DFT results

Cd4SF6 (P42/nmc) / r2SCAN with spin–orbit coupling / electronic band gap at the r2SCAN+SOC level: 2.44 eV
tetragonal CaThV2O8 (I-4m2) / r2SCAN with spin–orbit coupling / electronic band gap at the r2SCAN+SOC level: 3.44 eV